Formula & Space group & Method & Remark & Piezoelectric strain tensor component d$_{15}$ [pC/N] & Piezoelectric strain tensor component d$_{24}$ [pC/N] & Piezoelectric strain tensor component d$_{31}$ [pC/N] & Piezoelectric strain tensor component d$_{32}$ [pC/N] & Piezoelectric strain tensor component d$_{33}$ [pC/N] \\
\hline
Cd4Te3Se & Pmm2 & r2SCAN+rVV10 and r2SCAN & signs depend on the cell's orientation & 6.0 & -6.0 & 2.9 & -2.6 & -0.3 \\